Simulation summary

With DFT-PBEsol, we obtain for K₃BAs₂ [C2/c] a unit cell volume (24 atoms) of 727.2 Å³.
With DFT-r2SCAN, we obtain for Mo₄Ru [R3̄m] a unit cell volume (hexagonal axes, 15 atoms) of 229.2 Å³.
With DFT-r2SCAN, we obtain for SrInO2(NO2) [P-1] a unit cell volume (Z = 4) of 387.2 Å³.
With DFT-r2SCAN, we obtain for FePd7 [I4/mmm] a unit cell volume (Z = 2) of 234.6 Å³ and a volume per atom of 14.66 Å³.
Calculations on NaPa2As3 [P-3m1] with DFT-PBE yield a unit cell volume of 153.8 Å³ and a number of atoms in the cell of 6.
Calculations on LaBN₂ [R3̄m] with DFT-PBEsol yield a unit cell volume (hexagonal axes) of 197.3 Å³ and a number of atoms in the cell of 12.
With PET-OMAD-S+D3(BJ) (machine-learned potential), we obtain for scandium tantalate [P4̄m2] a unit cell volume (Z = 1) of 61.04 Å³.
With rigid-ion Morse (force field), we obtain for NiCr₂SnO₆ [R3] a unit cell volume (hexagonal axes, 30 atoms) of 314.5 Å³.